Calculated properties

C$_{12}$H$_{12}$CdI$_2$N$_6$ (010) surface (P$\bar{1}$, No. 2), H termination above C and NH$_2$, from the bulk band edges / hybrid DFT (HSE06) / surface ionisation energy: 5.47 eV